GeF₃ (R3̄)
functional: r2SCAN meta-GGA
unit-cell volume (hexagonal axes, Z = 6): 325.9 Å³

MgGeTi2O6 (R3)
functional: DFT (PBE)
unit-cell volume (hexagonal axes, 30 atoms): 338.1 Å³

LiCuIn₂Te₄ (I4̄)
functional: CHGNet 0.3.0 (machine-learned potential)
volume of the unit cell (Z = 2): 518.8 Å³

Heusler MnCo₂Si (Fm3̄m)
functional: DFT-LDA
unit-cell volume: 166.9 Å³
number of atoms in the cell: 16

alpha-GaO(OH) (Pnma)
functional: vdW-DF3-opt2
unit cell volume: 133.4 Å³
number of atoms in the cell: 16

CuNbO₃ (C2/m)
functional: PET-OMAD-S+D3(BJ) (machine-learned potential)
unit-cell volume: 509.8 Å³
number of atoms in the cell: 40

RhPb₃ (I4̄2m)
functional: DFT-LDA
unit cell volume (Z = 8): 740.5 Å³

TiH₂Br₂ (Cmmm)
functional: PBE+D3(BJ)
cell volume: 220.9 Å³
number of atoms in the cell: 10